First-principles data

According to PET-OMAD-S (machine-learned potential), orthorhombic BeHgTe5Zn3 (Imm2) has a formation energy of -0.32 eV/atom. According to r²SCAN, rhombohedral Mg4N8Nb3Ti (R-3m) has a formation energy of -1.31 eV/atom. At the r²SCAN level, Y2Ga3Si2 (C2/m) shows a formation energy of -0.57 eV/atom. At the MS2 level, La3Si2 (P4/mbm) shows a formation energy of -0.61 eV/atom. According to r²SCAN, monoclinic Cu2Ga2Ni2Pt (C2/m) has a formation energy of -0.28 eV/atom. At the r²SCAN+rVV10 level, monoclinic Cs3Pu2Se6Th (C2/m) shows a formation energy of -1.85 eV/atom. According to PET-OMat-S (machine-learned potential), Hf2Co4AgAu (I4/mmm) has a formation energy of -0.19 eV/atom. At the r²SCAN+D3(BJ)-ATM+SOC level, hexagonal AlGaN2Ti4 (P-6m2) (remark: doubtful: it includes the strain energy of another functional's geometry) shows a formation energy of -1.34 eV/atom.